## AlCoO3 in R3c, spin-restricted
r²SCAN results
density ρ: 5.24 g/cm3
cohesive energy per atom: 5.67 eV atom⁻¹